Calculated properties

We ran DFT-LDA on HfAuCuIn (space group F-43m) and found that its unit cell volume is 269.1 Å³, its number of atoms in the cell is 16 and its volume per atom is 16.82 Å³.
When ScP2 (space group P6/mmm) is calculated with GGA-PBEsol, the unit cell volume is 48.54 Å³, the number of atoms in the cell is 3 and the volume per atom is 16.18 Å³.
We ran r²SCAN on orthorhombic In₄Ni₄La₃ (space group Immm, #71) and found that its unit cell volume is 468.2 Å³, its number of formula units Z is 2 and its volume per atom is 21.28 Å³.
We ran r²SCAN on L12 Co₃Ti (remark: doubtful) and found that its unit cell volume is 46.12 Å³ and its number of formula units Z is 1.
When Ba2Rh2Zn (space group Immm) is calculated with PET-OMat-S (machine-learned potential), the unit cell volume (Z = 2) is 258.0 Å³ and the volume per atom is 25.80 Å³.
When tetragonal AlAgGe₂P₄ (space group I4̄2m, #121) is calculated with HSE06+D3, the unit cell volume (16 atoms) is 318.6 Å³.
When SrFeO4 (space group P21/c) is calculated with r²SCAN, the unit cell volume (24 atoms) is 339.4 Å³.
When monoclinic SnGeSb₂Te₅ (space group Cm, #8) is calculated with PET-OMat-S (machine-learned potential), the unit cell volume (Z = 2) is 605.8 Å³ and the volume per atom is 33.66 Å³.
When monoclinic V₂Ta₄N₃ (space group C2/m, #12) is calculated with r²SCAN, the unit cell volume (18 atoms) is 222.4 Å³.
We ran PET-MAD-S 1.6 (machine-learned potential) on tetragonal ScYN₂ (space group P4/mmm, #123) and found that its unit cell volume (Z = 1) is 52.58 Å³.
When cubic SnAuNi₂ (space group F4̄3m, #216) is calculated with DFT-LDA, the unit cell volume (16 atoms) is 227.2 Å³.
When tetragonal Bi₃In₅ (space group I4/mcm, #140) is calculated with r2SCAN+rVV10, the unit cell volume is 901.4 Å³ and the number of formula units Z is 4.